Calculated properties

tetragonal Ba9Ge4O (I4/m, no. 87) by DFT (r2SCAN) → phonon contribution to the Helmholtz free energy (T = 50 K) 14 meV/atom, phonon contribution to the Helmholtz free energy (T = 100 K) 5 meV/atom, phonon contribution to the Helmholtz free energy (T = 200 K) -29 meV/atom, phonon contribution to the Helmholtz free energy (T = 298 K) -75 meV/atom, phonon contribution to the Helmholtz free energy (T = 600 K) -261 meV/atom, phonon contribution to the Helmholtz free energy (T = 1000 K) -567 meV/atom
rhombohedral B5PAs3Sb (R3m, no. 160), biaxial ε_∥ = -0.5%, (0001) plane by r²SCAN+D3(BJ) → directionally averaged hole effective mass (harmonic mean) 0.281 m₀